{"compound": "tetragonal CuIn4AlTe8", "space_group": "P-42m", "method": "PBEsol", "remark": "doubtful", "κph ∥ c at 300 K [W m-1 K-1]": 1.821}
{"compound": "tetragonal LaGe2TaO8", "space_group": "I-4m2", "method": "PBEsol", "remark": "doubtful: two programs disagree under PBEsol", "κph ∥ c at 300 K [W m-1 K-1]": 3.591}
{"compound": "tetragonal hafnium oxide", "expt.": "HfO2 (phase not stated): thermal conductivity 1.7 W/(m K) (typical insulator ceramic)", "method": "PBEsol", "κph ∥ c at 300 K [W m-1 K-1]": 4.000}